Computed values

| Compound | Symmetry | System | Method | Remark | Result |
|---|---|---|---|---|---|
| zinc-blende GaP | F-43m | O–Zn defect pair (O_P–Zn_Ga) | HSE06 | shallow levels aren't counted | highest charge state in which the defect is stable 0 e; lowest stable charge state -2 e |
| CrSiF6·4H2O | P21/c | - | r²SCAN+U+rVV10 | - | average self-force constant of Cr 249 N/m; average self-force constant of H 274 N/m; average self-force constant of Si 626 N/m; average self-force constant of O 602 N/m; average self-force constant of F 176 N/m |